Simulation summary

Within PBEsol+SOC, orthorhombic Y<sub>2</sub>Ni<sub>2</sub>Cu in Immm is found to have a N(E) within ~0.2 eV of E<sub>F</sub> of 0.604 states/eV per atom.
Within AM05, trigonal SnV<sub>3</sub>CGe<sub>3</sub> in P3m1 (using the SnSi<sub>3</sub>CGe<sub>3</sub> cell parameters) is found to have a N(E) within ~0.2 eV of E<sub>F</sub> of 1.039 states/eV per atom, a spin polarization around the Fermi energy of 29.67 % and a maximum spin magnetic moment on a single atom of 1.128 μ_B.
Within r²SCAN, tetragonal Au<sub>5</sub>SnGe in P4/mmm is found to have an unscreened intraband plasma energy of 6.22 eV, a minimum Drude plasma frequency over polarization directions of 5.22 eV, a lowest volume plasmon energy E<sub>p</sub> of 11.36 eV, a −ε<sub>1</sub>/ε<sub>2</sub> at 633 nm of 0.58, a solar absorptivity of the opaque material of 30 % and a visible light transmittance of a 10 nm film of 20 %.
Within r²SCAN, a single germanium impurity atom in L10 MnPd (remark: it replaces Mn; with a chemical potential of -0.74 eV for the replaced atom) is found to have a solution enthalpy referenced to the pure solute element of 0.17 eV.